Simulation summary

CoAs2 in Pnnm, holes
functional: r²SCAN+SOC
remark: The undoped crystal's own electrons and holes change the coefficient by 10 μV/K or more up to 10²¹ per cm³ at 300 K, up to 10²¹ at 600 K and up to 10²¹ at 900 K, and the second set's often at heavier doping and lower temperature too. Those values, of which some even have their sign reversed, hang on the overlap, and on giving electrons and holes the same relaxation time. r2SCAN can close a real gap. HSE06 gives these bands no gap
thermopower at 600 K for a doping level of 1e+18 cm⁻³: -15 μV/K
thermopower at 600 K for a doping level of 1e+19 cm⁻³: -15 μV/K
thermopower at 600 K for a doping level of 1e+20 cm⁻³: -15 μV/K
thermopower at 600 K for a doping level of 1e+21 cm⁻³: -16 μV/K

InGaAsSb in R3m
functional: r²SCAN
wavenumber of the lowest-lying optical phonon at the Brillouin zone centre (negative if imaginary): 42.16 cm^-1

ScAuSn(100) (F-43m)/NaRhO2(10-14) (R-3m)
functional: r²SCAN+rVV10
work of separation: 1.47 J/m²
minimum interfacial distance: 2.05 angstrom
interface dipole (ID): 0.37 eV

CuZnBr3 in C2/m, No. 12
functional: r²SCAN+rVV10 shifted to the HSE06 gap
RI (long-wavelength limit): 1.94
ε_inf: 3.76
refractive index n (λ = 589 nm): 1.99
static electronic birefringence: 0.058
589 nm birefringence: 0.070
Abbe number Vd: 24

TlAg2AsO4 in I-42m, No. 121
functional: HSE06
calculated VBM–CBM gap: 3.04 eV

IrPtCuAl3 in Cmmm
functional: r²SCAN
V/N: 13.7 Å3/atom

Nb14VGa in P4/mmm, No. 123
functional: r²SCAN
calculated VBM–CBM gap: 0.00 eV

PtAuAl4 in P4/mmm, No. 123
functional: r²SCAN
resistivity ρa at T = 300 K: 6.7 μΩ cm
resistivity ρc at T = 300 K: 7.3 μΩ cm